B4NP2Sb [P3m1]
functional: mBEEF
volume of the conventional unit cell: 94.01 Å³
number of formula units Z: 1

Ca<sub>4</sub>ZnInS<sub>4</sub> [I4/mmm]
functional: r2SCAN+rVV10
volume of the conventional unit cell: 489.8 Å³
number of atoms in the cell: 20

Ti<sub>6</sub>Al<sub>2</sub>O [P-3m1]
functional: vdW-DF-cx
volume of the conventional unit cell (Z = 1): 133.9 Å³

ordered Hf<sub>0.25</sub>Zr<sub>0.75</sub>H<sub>2</sub> [I4/mmm]
functional: GGA-PBEsol
volume of the conventional unit cell (24 atoms): 211.3 Å³

ordered Cd<sub>0.8</sub>Zn<sub>0.2</sub>Te [Imm2]
functional: GGA-PBE
volume of the conventional unit cell (20 atoms): 695.9 Å³
volume per atom: 34.79 Å³

Ba<sub>2</sub>N<sub>2</sub>Te [C2/m]
functional: HSE
volume of the conventional unit cell (10 atoms): 279.3 Å³
volume per atom: 27.93 Å³

cubic perovskite cesium germanium chloride
functional: AM05
volume of the conventional unit cell (5 atoms): 145.7 Å³

Pb<sub>3</sub>GeO<sub>5</sub> [P-43m]
functional: r²SCAN
volume of the conventional unit cell: 153.6 Å³
number of formula units Z: 1

sodium tantalate [R3c]
functional: GGA-PBEsol
volume of the conventional unit cell (hexagonal axes, 30 atoms): 355.7 Å³

tantalum pentoxide [Cmmm]
functional: optPBE-vdW
volume of the conventional unit cell: 199.0 Å³
number of atoms in the cell: 14

Cs<sub>2</sub>PbCuCl<sub>6</sub> [Fm-3m]
functional: r2SCAN+rVV10
volume of the conventional unit cell: 1128 Å³
number of formula units Z: 4
volume per atom: 28.20 Å³

Ta<sub>3</sub>Mo<sub>2</sub>Bi<sub>2</sub> [P4/mmm]
functional: r²SCAN
volume of the conventional unit cell: 153.7 Å³
number of atoms in the cell: 7